AlV<sub>2</sub>TaNb<sub>2</sub> (space group C2/m, monoclinic) by GGA-PBEsol -> unit-cell volume 189.4 Å³, number of atoms in the cell 12, volume per atom 15.78 Å³
ZrNiSi2 (space group Pmn21) by PET-OMat-S (machine-learned potential) -> unit-cell volume (8 atoms) 115.9 Å³, volume per atom 14.48 Å³
RbHg3Br7 (space group C2/m) by r2SCAN+rVV10 -> unit-cell volume 698.1 Å³, number of formula units Z 2
V<sub>2</sub>ZrSSe<sub>5</sub> (space group P3m1, trigonal) by PBE+D3(BJ) -> unit-cell volume (Z = 1) 181.7 Å³, volume per atom 20.19 Å³
PdCoFe<sub>2</sub> (space group P4/mmm, tetragonal) by GGA-PBEsol -> unit-cell volume 48.41 Å³, number of formula units Z 1
InKH<sub>2</sub> (space group Cmcm, orthorhombic) by rSCAN -> unit-cell volume 345.6 Å³, number of formula units Z 4, volume per atom 21.60 Å³
GaIn<sub>5</sub>Sb<sub>6</sub> (space group P-4m2, tetragonal) by SCAN+rVV10 -> unit-cell volume 401.6 Å³, number of formula units Z 1
CuMgGaSe3 (space group Cc) by rev-vdW-DF2 -> unit-cell volume (Z = 4) 568.6 Å³
CdCsSb (space group P6<sub>3</sub>mc, hexagonal) by MACE-MPA-0 (machine-learned potential) -> unit-cell volume 273.8 Å³, number of atoms in the cell 6
Cu<sub>2</sub>SrO<sub>3</sub> (space group Cmmm, orthorhombic) by GGA-PBEsol -> unit-cell volume (Z = 2) 156.1 Å³
TiZrCN (space group P4mm) by OFR2 -> unit-cell volume (8 atoms) 89.72 Å³
NbPdGe (space group P63mc) by r²SCAN -> unit-cell volume 95.98 Å³, number of atoms in the cell 6
PtSn<sub>3</sub>S<sub>8</sub> (space group P2/m, monoclinic) by rev-vdW-DF2 -> unit-cell volume 264.0 Å³, number of formula units Z 1
NbSbO<sub>5</sub> (space group P4/nmm, tetragonal) by HSE -> unit-cell volume 198.9 Å³, number of formula units Z 2
SnGeSi6 (space group Cm) by GGA-PBEsol -> unit-cell volume 350.1 Å³, number of formula units Z 2, volume per atom 21.88 Å³
AuPd<sub>8</sub>Ca<sub>3</sub> (space group R3m, rhombohedral) by r²SCAN -> unit-cell volume (hexagonal axes, 36 atoms) 653.8 Å³, volume per atom 18.16 Å³